Calculated properties

Mg2In5Ga2 (space group P-1)
functional: r2SCAN meta-GGA
mean Bader basin volume (Mg): 8.2 Å³
mean Bader basin volume (In): 28.8 Å³
mean Bader basin volume (Ga): 26.6 Å³

KZn2(BO3)Cl2 (space group R32)
functional: r2SCAN meta-GGA
hole mass (in the ab plane): 1.5 m_e

AgSbCl4 (space group C2/c)
functional: r2SCAN+rVV10
energy above hull: 43 meV/atom
cohesive energy: 2.78 eV/atom
density: 3.94 g/cm³
formation energy with spin-orbit coupling: -0.907 eV/atom

Rb4Al3GaSi2Ge2 (space group Imm2)
functional: r2SCAN meta-GGA
energy of formation: -0.16 eV/atom